- CaPt4Sb2 (P42/mnm): r²SCAN states at Fermi level with spin-orbit coupling 0.43 per eV per atom
- RhIr<sub>2</sub>Ga<sub>4</sub> intermetallic (I4/mmm): r²SCAN states at Fermi level with spin-orbit coupling 0.42 per eV per atom
- barium copper tin phosphide (BaCu<sub>4</sub>SnP<sub>2</sub>) (P4/mmm): r²SCAN states at Fermi level with spin-orbit coupling 0.36 per eV per atom
- BaCaAu2 (P4/mmm): r²SCAN states at Fermi level with spin-orbit coupling 0.64 per eV per atom
- HoPtGa intermetallic (Pnma): r²SCAN states at Fermi level with spin-orbit coupling 0.43 per eV per atom
- Hf<sub>3</sub>In intermetallic (I4/mmm): r²SCAN states at Fermi level with spin-orbit coupling 0.74 per eV per atom